Computed values

Sr3CoTi2O9 (strontium cobalt titanium oxide) (space group No. 164) by r²SCAN+U -> G 116 GPa, Young's modulus E 288 GPa, Poisson's ratio 0.24, calculated density 5.42 g/cc, bulk modulus of elasticity 185 GPa, elastic anisotropy (universal index) 0.04
Hf2Ti3C4 (hafnium titanium carbide) (space group No. 12) by r2SCAN meta-GGA -> G 154 GPa, Young's modulus E 369 GPa
ScPd7Ge2 (scandium palladium germanide) (space group No. 139) by r2SCAN meta-GGA -> G 51.9 GPa, Young's modulus E 140 GPa, Poisson's ratio 0.35, calculated density 9.64 g/cc, bulk modulus of elasticity 158 GPa, elastic anisotropy (universal index) 0.34
Dy(OH)2Cl (space group No. 11) by r²SCAN+rVV10 -> G 28.1 GPa, Young's modulus E 72.3 GPa, Poisson's ratio 0.29, calculated density 5.58 g/cc, bulk modulus of elasticity 43.4 GPa, elastic anisotropy (universal index) 7.9
Co-Rh-Ir compound Co2RhIr2 (space group No. 164) by r2SCAN meta-GGA -> G 159 GPa, Young's modulus E 402 GPa, Poisson's ratio 0.26, calculated density 15.5 g/cc, bulk modulus of elasticity 285 GPa, elastic anisotropy (universal index) 0.13
Ca2MnCrO6 (calcium manganese chromium oxide) (space group No. 2) by r²SCAN+U -> G 104 GPa, Young's modulus E 264 GPa, Poisson's ratio 0.27, calculated density 4.52 g/cc, bulk modulus of elasticity 195 GPa, elastic anisotropy (universal index) 0.11
Ca4Pt7Ge6 (calcium platinum germanide) (space group No. 229) by r2SCAN meta-GGA -> G 63.5 GPa, Young's modulus E 160 GPa, Poisson's ratio 0.26, calculated density 10.7 g/cc, bulk modulus of elasticity 113 GPa, elastic anisotropy (universal index) 0.17
Zn2(BO3)(OH) (space group P21) by r2SCAN meta-GGA -> G 22 GPa, Young's modulus E 54 GPa
Ca2Pt7ZnP3 (calcium platinum zinc phosphide) (space group No. 119) by r2SCAN meta-GGA -> G 54.9 GPa, Young's modulus E 148 GPa, Poisson's ratio 0.35, calculated density 12.3 g/cc, bulk modulus of elasticity 166 GPa, elastic anisotropy (universal index) 0.01
Ba-Ru-In compound BaRuIn3 (space group No. 221) by r2SCAN meta-GGA -> G 33.0 GPa, Young's modulus E 84.9 GPa, Poisson's ratio 0.29, calculated density 6.94 g/cc, bulk modulus of elasticity 66.0 GPa, elastic anisotropy (universal index) 3.3
Mn-Fe-Al compound MnFeAl2 (space group No. 123) by r2SCAN meta-GGA -> G 77 GPa, Young's modulus E 189 GPa
Ta-Ru-Cu compound Ta5Ru6Cu (space group No. 71) by r2SCAN meta-GGA -> G 85.1 GPa, Young's modulus E 231 GPa, Poisson's ratio 0.36, calculated density 14.3 g/cc, bulk modulus of elasticity 266 GPa, elastic anisotropy (universal index) 0.64